- orthorhombic Mo2CoIr2Si4 (Imm2): DFT-PBEsol unit cell volume (Z = 2) 272.8 Å³
- rhombohedral ordered Cd0.625Hg0.375Se0.5Te0.5 (R3m): DFT-PBEsol unit cell volume (hexagonal axes) 1501 Å³, number of atoms in the cell 48
- tetragonal SnSe2 (I-42d): r²SCAN+rVV10 unit cell volume 365.2 Å³, number of atoms in the cell 12
- Ni3As2SnP5 (P21/m): DFT-PBE unit cell volume (Z = 2) 379.7 Å³